Computed values

[SevenNet-0 (machine-learned potential)] La2BC3 (space group #38): cell volume (Z = 2) = 210.0 Å³
[MACE-MPA-0 (machine-learned potential)] RbO2Cl (space group #15) (remark: doubtful: it relaxed to a cell whose proportions differ from the given one's by over 8%): unit cell volume = 424.7 Å³, number of formula units Z = 4
[SevenNet-l3i5 (machine-learned potential)] Ti6In2O (space group #225): conventional cell volume (36 atoms) = 578.4 Å³
[r2SCAN] CaLiGa3 (space group I-4m2): volume of the conventional unit cell = 193.7 Å³, number of formula units Z = 2
[LDA] CrMnB8 (space group #12): cell volume V = 141.2 Å³, number of atoms in the cell = 20
[PBE] PbF4 (space group C2/c): cell volume V = 998.0 Å³, number of formula units Z = 8
[r2SCAN] NaLi2AcP2 (space group #164): unit cell volume (Z = 1) = 121.9 Å³
[r2SCAN] BeCuGaSe3 (space group #8): unit cell volume = 242.1 Å³, number of atoms in the cell = 12
[HSE06] BaLaMgFeO5 (space group #99): volume of the unit cell (9 atoms) = 122.4 Å³
[EAM (force field)] PtCu2Al (space group #225): volume of the unit cell (16 atoms) = 204.9 Å³
[GFN1-xTB (tight binding)] Ga3AlP4 (space group P-4m2): volume of the conventional unit cell = 177.7 Å³, number of atoms in the cell = 8
[r²SCAN+rVV10] chromium monotelluride (space group #164): cell volume V = 116.2 Å³, number of formula units Z = 2, volume per atom = 29.05 Å³